According to DFT-r2SCAN, Ba3MgIn2 in P4/mmm, no. 123 has a position of the reflectivity dip of 400 nm and a dip reflectivity R_dip of 45 %.
At the r2SCAN+rVV10 level, CsRb2PdCl5 in P4/mbm, no. 127 shows an electron DOS effective mass of 12 m0, a conduction-band effective DOS at 300 K of 1.1e+21 cm^-3, a splitting between the lowest and second-lowest conduction bands of 0.00 eV, a hole effective mass mp* of 5.4 m0, a m*_DOS,h of 11 m0 and an effective valence band density of states (300 K) of 9.3e+20 cm^-3.
According to DFT-r2SCAN, Ag6CuF8 in C2/m, no. 12 has a band-gap shift per unit pressure of -22.1 meV/GPa, a theoretical V(dE_g/dV) of 1.00 eV, a theoretical direct band gap deformation potential ∂Eg,dir/∂ln V of 0.30 eV, a d ln μ/d ln V of the magnetic moment μ of -0.03 and a bulk modulus under hydrostatic loading of 45.3 GPa.
According to DFT-r2SCAN, Sc2Zr2CBi2 in I4/mmm, no. 139 has a number of 3d electrons per scandium atom in filled states of 1.8, a band center ε_3d − EF of occupied Sc states of -2.15 eV, a number of 4d electrons per zirconium atom in filled states of 3.1, a band center ε_4d − EF of occupied Zr states of -2.57 eV, a number of 2p electrons per carbon atom in filled states of 3.3 and a band center ε_2p − EF of occupied C states of -3.61 eV.
According to DFT-r2SCAN, Rh2Pt9Zn in P4/mmm, no. 123 has an unsigned on-site spin magnetic moment (Rh, w/ SOC) of 0.00 μ_B.
At the MACE-MPA-0 (machine-learned potential) level, Ti5Ru6As in Immm, no. 71 shows a Hill shear modulus of 100.6 GPa, a Young's modulus (Voigt–Reuss–Hill average) of 265.0 GPa, a Hill-averaged Poisson ratio of 0.317, a polycrystalline P-wave velocity of 6.492 km/s, a polycrystalline shear wave velocity of 3.361 km/s and a θD^el of 461.4 K.
At the DFT-r2SCAN level, Hf3Co2Ga4 in P-6, no. 174 shows a G-modulus of 77.2 GPa, a Young's modulus E of 198 GPa, a Poisson's ratio σ of 0.28, a crystallographic density Dx of 11 g/cm3, a bulk modulus under hydrostatic loading of 149 GPa and a universal elastic anisotropy (AU) of 0.67.
According to DFT-HSE06, a tantalum dopant on a tungsten site (TaW) in W25O75 glass (site-averaged) (remark: this method missed its lab check; a learned potential made the glass) has a vertical trap level above the valence band edge for q = 0 → -1 of 3.03 eV and an unrelaxed charge transition level, energy below E_CBM, 0 → -1 in the 0 geometry of 0.74 eV.